DFT results

Compound; Space group; System; Method; Remark; Result
ZrGa6Al; Cmmm, No. 65; -; r2SCAN; -; "partial DOS of Zr 4d states at EF per eV and Zr atom 0.78; partial DOS of Ga 4s states at EF per eV and Ga atom 0.079; partial DOS of Ga 4p states at EF per eV and Ga atom 0.19; partial DOS of Al 3p states at EF per eV and Al atom 0.17"
Zr3C2; P-3m1, No. 164; +1.5% equibiaxial strain in (11-20); rev-vdW-DF2; -; "average DOS within approximately ±0.2 eV of the Fermi level 0.499 states/eV per atom; E_strained − E_unstrained 6.512 meV/atom; mean biaxial stress (tension positive) 4.399 GPa"
LuVF7; P2_1/m, No. 11; -; r2SCAN+U; -; "principal component of the electric field gradient at the lutetium site 13.9 ×10²¹ V/m²; Lu-site field-gradient asymmetry parameter 0.57; magnitude of CQ(Lu) 1172 MHz; highest Lu NQR frequency 243 MHz; principal component of the electric field gradient at the vanadium site 6.23 ×10²¹ V/m²; V-site field-gradient asymmetry parameter 0.01"
NbSb2(10-1) (C2/m)/Pt6Si5(001) (P2_1/m) junction; -; -; r2SCAN+rVV10; -; "W_sep 1.84 J/m²; minimum interfacial distance 2.63 Å; Φ(NbSb2) − Φ(Pt6Si5) -0.323 eV"
TaNbW4Mo2; P-4m2; -; r2SCAN; -; "single-crystal elastic constant C11 434 GPa; single-crystal elastic constant C12 224 GPa; single-crystal elastic constant C13 171 GPa; single-crystal elastic constant C33 487 GPa; single-crystal elastic constant C44 105 GPa; single-crystal elastic constant C66 154 GPa"
Sc3ZnGa2; P-3m1; -; r2SCAN; -; "partial DOS of Sc 3d states at EF per eV and Sc atom 0.85; partial DOS of Zn 3d states at EF per eV and Zn atom 0.015; partial DOS of Ga 4s states at EF per eV and Ga atom 0.019; partial DOS of Ga 4p states at EF per eV and Ga atom 0.14"
MnNiPd2; I4/mmm, No. 139; -; r2SCAN; -; "minimum Mn–Pd interatomic distance 2.65 Å; minimum Ni–Pd interatomic distance 2.65 Å"
Na2Tm2US6; C2/m, No. 12; -; r2SCAN shifted to the HSE06 gap; -; "refractive index at 589 nm normal to the ab plane 2.06; n (λ = 589 nm, E at 15° to a) 2.25; principal refractive index at 589 nm (15° from b) 2.25"
Ti4WC5; C2/m, No. 12; -; r2SCAN with the coupling to phonons; -; electronic specific heat coefficient γ calculated with r2SCAN 9.03 mJ/(mol K²)
TiTa3Nb2; Cmmm, No. 65; -; r2SCAN; -; ρλ figure of merit along the worst transport axis 9.66 ×10⁻¹⁶ Ω m²
K3Tl4AgCl8; R-3m, No. 166; -; r2SCAN+rVV10; -; ΔHf -1.51 eV atom⁻¹
MnTiTe2; P2_1/c, No. 14; -; r2SCAN+rVV10; -; "ρ 5.76 g/cc; E_coh per atom 3.98 eV atom⁻¹"
Mo2GaSi; P6_3/mmc, No. 194; -; PBEsol; -; average DOS within approximately ±0.2 eV of the Fermi level 0.613 states/eV per atom
TlMgRu2O8; C2/m; -; r2SCAN; -; "principal component of the electric field gradient at the ruthenium site -2.14 ×10²¹ V/m²; Ru-site field-gradient asymmetry parameter 0.85; magnitude of CQ(Ru) 23.8 MHz; highest Ru NQR frequency 6.46 MHz"
La3Ir3O11; Pn-3, No. 201; XPS O 1s signal, reference: IrO2, in space group 136; r2SCAN; -; "binding energy below the Fermi energy 528.93 eV; core-level binding energy shift -1.07 eV; initial-state BE shift -1.29 eV; final-state relaxation component of ΔBE 0.22 eV"
Ta3SBr7; Cm, No. 8; conduction-band electrons; HSE06 + SOC; -; "S at carrier concentration 1e+18 cm⁻³ and T = 600 K -739 uV/K; S at carrier concentration 1e+19 cm⁻³ and T = 600 K -540 uV/K; S at carrier concentration 1e+20 cm⁻³ and T = 600 K -343 uV/K; S at carrier concentration 1e+21 cm⁻³ and T = 600 K -146 uV/K"
TlBi2PuO8; C2/m, No. 12; -; r2SCAN shifted to the HSE06 gap; -; "computed absorption onset relative to the band gap 0.08 eV; lowest photon energy with direct absorption coefficient α_dir ≥ 10 μm⁻¹ 1.52 eV; direct-transition absorption coefficient α(589 nm) 12 per μm; photovoltaic efficiency limit of a 0.5 μm film from direct optical transitions 31.1 %"
BaTa4O6; P4/mmm, No. 123; -; LAK; doubtful: it includes the strain energy of another functional's geometry; ΔHf -2.68 eV atom⁻¹
V3GaC; Pm-3m; on the lattice of Ti3GaC; HSE06; -; "average DOS within approximately ±0.2 eV of the Fermi level 0.244 states/eV per atom; spin polarization ratio near the Fermi energy -15.66 %; GH 108.2 GPa; Hill Young's modulus EH 253.1 GPa; c11 294.4 GPa; c12 43.96 GPa"
Cs4IrO4; I4/m; -; r2SCAN+rVV10; -; "absolute local spin moment on Ir including SOC 1.11 μ_B; absolute local spin moment on O including SOC 0.27 μ_B"
Hf2SbTe2; P2_1/m, No. 11; -; r2SCAN+rVV10; -; "⟨q_Bader⟩(Hf) 1.61 e; ⟨q_Bader⟩(Sb) -1.25 e; ⟨q_Bader⟩(Te) -0.98 e"
Ni2Si(001) (Pnma)/MgF2(100) (P4_2/mnm) junction; -; -; r2SCAN+rVV10; -; "minimum interfacial distance 2.05 Å; interfacial dipole -0.0848 eV"
La4B4Br5; C2/m, No. 12; -; r2SCAN+rVV10; -; ΔHf -1.54 eV atom⁻¹
ZnPtO3; R-3, No. 148; 300 K; r2SCAN; -; "median mean free path Λ of thermal energy carriers 60 nm; median group speed of heat-conducting phonon modes 2.8 km/s; median lifetime of heat-carrying phonons 19 ps"
GaBAs2; R3m, No. 160; under 5 GPa; r2SCAN; -; lowest Γ-point phonon frequency excluding acoustic modes (imaginary reported as negative) 83.58 cm⁻¹
BaLaSbO5; I4/mmm, No. 139; -; r2SCAN; -; "ρ 5.90 g/cc; energy above the lowest-energy combination of other phases 166 meV/atom; E_coh per atom 5.44 eV atom⁻¹"
KPbMgCl6; P-31c, No. 163; -; r2SCAN+rVV10; -; "principal component of the electric field gradient at the magnesium site -0.104 ×10²¹ V/m²; Mg-site field-gradient asymmetry parameter 0.00; magnitude of CQ(Mg) 0.501 MHz; highest Mg NQR frequency 0.150 MHz; principal component of the electric field gradient at the chlorine site 10.0 ×10²¹ V/m²; Cl-site field-gradient asymmetry parameter 0.75"
ZnGaGeAs3; P2221; (310) surface; r2SCAN; -; specific surface energy 0.76 J/m²
Fr2PdAs2; Cmcm, No. 63; -; r2SCAN+rVV10; -; ΔHf -0.60 eV atom⁻¹
Ni2Cu3In; P6/mmm, No. 191; -; r2SCAN; -; compression modulus 149 GPa
Cu3Co4Ge2; P-3m1, No. 164; -; PET-OMat-S (machine-learned potential); -; lowest Γ-point phonon frequency excluding acoustic modes (imaginary reported as negative) 88.70 cm⁻¹
Sr4Pt3P; Pmm2, No. 25; -; r2SCAN; -; ΔHf -0.97 eV atom⁻¹